| compound | space group | functional | result |
|---|---|---|---|
| Mg2CuZnO4 | Pmm2, #25 | r2SCAN+rVV10 | lowest ω_opt(Γ) (< 0 if imaginary) -33.24 cm^-1 |
| Y2CuGe4O12 | P-1, #2 | r2SCAN and HSE06 | static dielectric constant 8 |